{"compound": "Mg2SCl2", "space_group": "P-3m1", "method": "rev-vdW-DF2", "remark": "doubtful", "harmonic average of the effective mass of holes over crystal directions [mₑ]": 0.674}
{"compound": "C4H8N3O4P", "space_group": "P1", "system": "at 4.5 GPa", "method": "DFT-LDA", "remark": "doubtful", "harmonic average of the effective mass of holes over crystal directions [mₑ]": 3.199}
{"compound": "bismuth thallium fluoride (BiTlF6)", "space_group": "Fm-3m", "system": "[001] axis strained uniaxially by -2.4%", "method": "DFT (PBEsol)", "harmonic average of the effective mass of holes over crystal directions [mₑ]": 0.681, "E_strain [meV per atom]": 8.094, "uniaxial stress (tension positive) [GPa]": -4.863}
{"compound": "CdGaAsS", "space_group": "R3m", "method": "DFT (PBEsol)", "harmonic average of the effective mass of holes over crystal directions [mₑ]": 0.095, "G_Hill [GPa]": 29.49, "E_VRH [GPa]": 76.83, "second-order elastic constant C11 [GPa]": 108.7, "second-order elastic constant C12 [GPa]": 42.39}
{"compound": "indium gallium aluminum arsenide (InGaAl5As7)", "space_group": "R3m", "method": "DFT (PBEsol)", "harmonic average of the effective mass of holes over crystal directions [mₑ]": 0.245, "G_Hill [GPa]": 37.53, "E_VRH [GPa]": 95.29, "second-order elastic constant C11 [GPa]": 125.9, "second-order elastic constant C12 [GPa]": 43.76}
{"compound": "Mg2Ge2P3Bi", "space_group": "C2", "method": "r2SCAN meta-GGA", "harmonic average of the effective mass of holes over crystal directions [mₑ]": 0.238, "highest phonon frequency at q = 0 for the cell used in the calculation [1/cm]": 371.8}
{"compound": "Rb2ZrClI5", "space_group": "I4mm", "method": "DFT (PBEsol)", "harmonic average of the effective mass of holes over crystal directions [mₑ]": 0.643, "highest phonon frequency at q = 0 for the cell used in the calculation [1/cm]": 310.9}
{"compound": "ordered In0.6Ga0.4As", "space_group": "Imm2", "method": "r2SCAN meta-GGA", "remark": "doubtful: the gap is so narrow that the bands may be inverted", "harmonic average of the effective mass of holes over crystal directions [mₑ]": 0.054}
{"compound": "ordered Sc0.4In0.4Al0.2N", "space_group": "R3m", "method": "mTASK", "harmonic average of the effective mass of holes over crystal directions [mₑ]": 0.538}
{"compound": "C6H6I2N2O", "space_group": "P-1", "method": "rVV10", "remark": "doubtful", "harmonic average of the effective mass of holes over crystal directions [mₑ]": 3.856}
{"compound": "ordered In0.875Ga0.125As0.5P0.5", "space_group": "Pm", "method": "r2SCAN meta-GGA", "harmonic average of the effective mass of holes over crystal directions [mₑ]": 0.108}
{"compound": "C6H10O6", "space_group": "C2", "system": "at 6 GPa", "method": "optB86b-vdW", "harmonic average of the effective mass of holes over crystal directions [mₑ]": 1.888}
{"compound": "strontium tin zirconium oxide (SrSnZr2O6)", "space_group": "R3", "method": "v2-sregTM", "harmonic average of the effective mass of holes over crystal directions [mₑ]": 1.283}
{"compound": "ScGa2BN4", "space_group": "R3m", "system": "in the unit cell of ScAl2BN4", "method": "DFT (PBEsol)", "harmonic average of the effective mass of holes over crystal directions [mₑ]": 0.704}
{"compound": "In4AlAs5", "space_group": "Imm2", "method": "mBJ", "harmonic average of the effective mass of holes over crystal directions [mₑ]": 0.167}
{"compound": "Na2LiBrI2", "space_group": "Cmcm", "method": "DFT (PBEsol)", "remark": "doubtful", "harmonic average of the effective mass of holes over crystal directions [mₑ]": 0.816}
{"compound": "ZnSnO3 (zinc tin trioxide)", "space_group": "C2/m", "method": "mBEEF", "remark": "doubtful", "harmonic average of the effective mass of holes over crystal directions [mₑ]": 3.099}
{"compound": "ordered Zn0.25Cd0.75S0.25Te0.75", "space_group": "Cm", "method": "r2SCAN meta-GGA", "harmonic average of the effective mass of holes over crystal directions [mₑ]": 0.247, "highest phonon frequency at q = 0 for the cell used in the calculation [1/cm]": 272.7, "mixing energy relative to Zn4STe3 and Cd4STe3 in the I-42m structure [meV per atom]": 3.939}
{"compound": "CSe2 (carbon diselenide)", "space_group": "P4_2/mnm", "method": "r²SCAN+D3(BJ)", "remark": "doubtful", "harmonic average of the effective mass of holes over crystal directions [mₑ]": 1.776}
{"compound": "In2Ga2AlP5", "space_group": "R3m", "method": "DFT-LDA", "harmonic average of the effective mass of holes over crystal directions [mₑ]": 0.203}
{"compound": "Ag4In2SbAsSe8", "space_group": "Cm", "method": "HSE06 hybrid DFT", "harmonic average of the effective mass of holes over crystal directions [mₑ]": 1.312, "mixing energy relative to Ag2InSbSe4 and Ag2InAsSe4 in the Aem2 structure [meV per atom]": 1.020}
{"compound": "Mo3WTe8", "space_group": "Imm2", "system": "-2.4% uniaxial strain along [100], other dimensions held", "method": "DFT-LDA", "remark": "doubtful", "harmonic average of the effective mass of holes over crystal directions [mₑ]": 0.634}
{"compound": "MgSb2O6", "space_group": "P-31m", "method": "DFT (PBEsol)", "remark": "doubtful", "harmonic average of the effective mass of holes over crystal directions [mₑ]": 3.071}
{"compound": "magnesium beryllium manganese telluride (MgBeMn2Te4)", "space_group": "Cm", "system": "[010] axis strained uniaxially by +1.5%", "method": "r2SCAN meta-GGA", "remark": "doubtful", "harmonic average of the effective mass of holes over crystal directions [mₑ]": 0.778}